First-principles data

Cu3Au4 (space group I4/mmm, tetragonal) was studied in HISS (remark: doubtful: it relaxed to a cell whose proportions differ from the given one's by over 8%), where its cell volume V (14 atoms) equals 212.2 Å³ and its volume per atom equals 15.16 Å³. Within DFT (r2SCAN), Sr2MnCuP2F (space group Pmmn) is found to have a cell volume V (Z = 2) of 274.8 Å³. Within DFT (r2SCAN), Li2SbSe3 (space group P-1, triclinic) is found to have a cell volume V of 299.4 Å³, a number of formula units Z of 2 and a volume per atom of 24.95 Å³. Within DFT (PBE), Ta2CrO6 (space group Immm, orthorhombic) is found to have a cell volume V (Z = 4) of 445.7 Å³. La2AsN (space group P4/mmm, tetragonal) was studied in MACE-MPA-0+D3(BJ) (machine-learned potential), where its cell volume V equals 94.80 Å³, its number of atoms in the cell equals 4 and its volume per atom equals 23.70 Å³. BaSr2Al2N4 (space group Pnna) was studied in DFT (r2SCAN), where its cell volume V (Z = 4) equals 591.1 Å³. inverse spinel Ga2FeO4 (space group Imma, orthorhombic) was studied in r²SCAN+U, where its cell volume V equals 292.3 Å³ and its number of formula units Z equals 4. Within PBE+U, GdCsGeS4 (space group P212121, orthorhombic) is found to have a cell volume V (28 atoms) of 817.6 Å³. Within MACE-MPA-0 (machine-learned potential), TaP (space group I41md, tetragonal) is found to have a cell volume V (Z = 4) of 124.0 Å³. cubic GeSe was studied in CHGNet 0.3.0 (machine-learned potential), where its cell volume V (Z = 4) equals 181.9 Å³ and its volume per atom equals 22.74 Å³. Within DFT (r2SCAN), PbPd2Ba5 (space group I4/mcm, tetragonal) is found to have a cell volume V (32 atoms) of 1229 Å³ and a volume per atom of 38.42 Å³. Al2WCo2 (space group I4/mmm, tetragonal) was studied in PET-OMat-S (machine-learned potential), where its cell volume V equals 136.7 Å³ and its number of formula units Z equals 2. Within r²SCAN+rVV10, BaTiNb2Ge2Sb2 (space group Fmmm) is found to have a cell volume V (64 atoms) of 1492 Å³. AgMgP (space group P4/nmm, tetragonal) was studied in PET-MAD-S 1.6 (machine-learned potential), where its cell volume V (Z = 2) equals 105.8 Å³ and its volume per atom equals 17.63 Å³. Within PET-OMAD-S (machine-learned potential), PbSnTe2 (space group P4/nmm, tetragonal) is found to have a cell volume V of 258.1 Å³ and a number of atoms in the cell of 8. Pb3Ti5 (space group Cmmm, orthorhombic) was studied in DFT (PBEsol), where its cell volume V (16 atoms) equals 303.3 Å³. Within r²SCAN+U, Cr6(P3O10)(P2O7)2 (space group P21/m) is found to have a cell volume V (74 atoms) of 882.1 Å³ and a volume per atom of 11.92 Å³. BiPt2CaSb (space group P21/m, monoclinic) was studied in DFT (PBEsol), where its cell volume V (Z = 2) equals 233.8 Å³ and its volume per atom equals 23.38 Å³. Within DFT (r2SCAN), Co4ZrGe6 (space group I-42m, tetragonal) is found to have a cell volume V (Z = 2) of 323.1 Å³. CuNa2SbS4 (space group Amm2, orthorhombic) was studied in DFT (r2SCAN), where its cell volume V equals 401.8 Å³ and its number of atoms in the cell equals 16. Nb3TeI3Cl4 (space group P3m1) was studied in r²SCAN+rVV10, where its cell volume V (11 atoms) equals 311.1 Å³ and its volume per atom equals 28.28 Å³. Within DFT (r2SCAN), GaAlCaPo4 (space group I222, orthorhombic) is found to have a cell volume V (Z = 2) of 482.5 Å³. ZnSr2Ba (space group I4/mmm, tetragonal) was studied in DFT (r2SCAN), where its cell volume V (16 atoms) equals 707.8 Å³. Within DFT (PBE), Ca2Ge (space group Fm-3m, cubic) is found to have a cell volume V (Z = 4) of 374.7 Å³. Within DFT (r2SCAN), Pb6Tl2Rh9Na2 (space group P6/mmm, hexagonal) is found to have a cell volume V of 377.7 Å³ and a number of formula units Z of 1. CoNi5Na2O12 (space group P2/m, monoclinic) was studied in r²SCAN+U, where its cell volume V (Z = 1) equals 227.0 Å³. CaCeY2N4 (space group P2/m) was studied in DFT (r2SCAN), where its cell volume V (8 atoms) equals 120.6 Å³. Within hybrid DFT (HSE06), Cd3S2Te (space group Imm2, orthorhombic) is found to have a cell volume V of 341.2 Å³, a number of atoms in the cell of 12 and a volume per atom of 28.43 Å³. Within r²SCAN+D3(BJ), Zr2NbSe2Te4 (space group P3m1) is found to have a cell volume V (Z = 1) of 247.3 Å³. Within DFT (r2SCAN), IrSb3 (space group Im-3) is found to have a cell volume V of 811.5 Å³ and a number of atoms in the cell of 32. Within DFT (PBE), OsRb2O4 (space group C2/m, monoclinic) is found to have a cell volume V (28 atoms) of 602.3 Å³ and a volume per atom of 21.51 Å³. InGaSb2 (space group P3m1) was studied in PET-MAD-S 1.6 (machine-learned potential), where its cell volume V equals 127.9 Å³ and its number of atoms in the cell equals 4.